Computed values

Q: What does VASP (PBEsol with hybrid band edges) give for GaAs with Be impurities at 10^16.95 cm⁻³, grown at 750 °C under conditions corresponding to 0.4 on a scale from anion-poor (0) to anion-rich (1)?
A: The log10 of the holes per cm³ is 16.93, the log10 of the compensating charge per cm³ is 12.95, the log10 of the solubility per cm³ is 19.75 and the supersaturation is -1.14 eV.

Q: What does VASP (PBEsol with hybrid band edges) give for Si, doped with 10^19.71 cm⁻³ Ga, grown at 1200 °C?
A: The log10 of the holes per cm³ is 19.71, the log10 of the compensating charge per cm³ is 15.25 and the supersaturation is -0.185 eV.

Task: estimate the DFT code (r2SCAN) result for GaSb with 40% AlSb, doped with 10^19.5 cm⁻³ Zn, grown at 700 °C with anion share 1 and 10^−3 bar of hydrogen, annealed at 350 °C.
Answer: log10 of the holes per cm³ 19.50, acceptor level 0.0198 eV, log10 of the solubility per cm³ 20.74 and supersaturation -0.685 eV

Q: What does our DFT code (r2SCAN) give for WSe2 with Ta impurities at 10^19.3 cm⁻³, grown at 650 °C under conditions corresponding to 0.6 on a scale from anion-poor (0) to anion-rich (1)?
A: The log10 of the holes per cm³ is 18.86, the acceptor level is 0.0911 eV, the log10 of the solubility per cm³ is 20.64 and the supersaturation is -0.576 eV.

Task: estimate the VASP (PBEsol with hybrid band edges) result for gallium-doped Ge–10% Si alloy grown at 850 °C with a dopant concentration of 10^20.48 cm⁻³.
Answer: log10 of the holes per cm³ 20.48 and acceptor level 0.0117 eV

Task: estimate the DFT code (r2SCAN) result for B-doped diamond (C) with a dopant concentration of 10^20.35 cm⁻³, annealed at 700 °C after growth at 1700 °C and a hydrogen pressure of 10^−1 bar (remark: hydrogen from H2 or its compound with the anion, whichever gives it the lower chemical potential).
Answer: log10 of the holes per cm³ 20.35, log10 of the solubility per cm³ 20.28 and supersaturation 0.0559 eV

Task: estimate the VASP (PBEsol) result for CdTe with Na impurities at 10^18 cm⁻³, grown at 600 °C under conditions corresponding to 0.2 on a scale from anion-poor (0) to anion-rich (1).
Answer: log10 of the holes per cm³ 13.29 and supersaturation -0.336 eV

Task: estimate the HSE (33% exact exchange) defect energies in mass action result for SnS with Na impurities at 10^18.4 cm⁻³, grown at 370 °C under conditions corresponding to 1 on a scale from anion-poor (0) to anion-rich (1).
Answer: log10 of the holes per cm³ 18.64, log10 of the compensating charge per cm³ 12.12 and supersaturation -0.213 eV

Task: estimate the DFT code (r2SCAN) result for GaAs with dopant densities of 10^20.52 cm⁻³ for Zn and 10^17.3 cm⁻³ for S after growth at 1000 °C with anion share 0.75.
Answer: log10 of the holes per cm³ 20.52, log10 of the compensating charge per cm³ 17.51, log10 of the solubility per cm³ 20.79 and supersaturation -0.199 eV

Task: estimate the VASP (PBEsol with hybrid band edges) result for SnSe with K impurities at 10^20.37 cm⁻³, grown at 670 °C under conditions corresponding to 1 on a scale from anion-poor (0) to anion-rich (1).
Answer: log10 of the holes per cm³ 20.37, acceptor level 0.00335 eV, log10 of the compensating charge per cm³ 17.85 and supersaturation 0.228 eV

Task: estimate the HSE06 defect energies in mass action result for Al-doped 4H-SiC (10^19.3 cm⁻³) grown at 1750 °C with an anion share of 1.
Answer: log10 of the holes per cm³ 18.10, log10 of the compensating charge per cm³ 15.11 and supersaturation -0.314 eV

Q: What does VASP (PBEsol) give for WS2, doped with 10^20.7 cm⁻³ Nb, grown at 1100 °C with anion share 0.75?
A: The log10 of the holes per cm³ is 20.70, the acceptor level is 0.110 eV and the supersaturation is -0.162 eV.